First-principles data

calcium magnesium metasilicate (R-3) | GGA-PBE | cell volume (hexagonal axes): 343.9 Å³ | number of atoms in the cell: 30
BaLiSeF (P4/nmm) | GGA-PBEsol | unit cell volume (Z = 2): 166.5 Å³ | volume per atom: 20.82 Å³
ThPCl (P4/nmm) | r²SCAN+rVV10 | unit cell volume (Z = 2): 166.8 Å³
iron platinum (C2/m) | r2SCAN meta-GGA | unit cell volume: 112.0 Å³ | number of formula units Z: 4
HfZrCN (P4/mmm) | PW91 | cell volume V: 49.46 Å³ | number of formula units Z: 1
AuAg2Zn (P4/mmm) | r2SCAN meta-GGA | conventional cell volume (Z = 1): 66.02 Å³ | volume per atom: 16.51 Å³
Cd4ZnS4Se (R3m) | DFT-LDA | unit cell volume (hexagonal axes, 30 atoms): 715.6 Å³ | volume per atom: 23.85 Å³
Ir4Cu3 (R3) | optB86b-vdW | cell volume V (hexagonal axes): 281.3 Å³ | number of atoms in the cell: 21
AuSnF8 (Cm) | r2SCAN meta-GGA | cell volume: 723.6 Å³ | number of formula units Z: 4
copper selenophosphate (I-42m) | LDA+U | unit cell volume: 315.3 Å³ | number of formula units Z: 2 | volume per atom: 19.71 Å³
NiS6F2 (C2/m) | rVV10 (remark: not the ground state) | unit cell volume: 321.2 Å³ | number of atoms in the cell: 18
Mg2AsN3 (Cmc21) | r²SCANh | volume of the unit cell: 284.9 Å³ | number of atoms in the cell: 24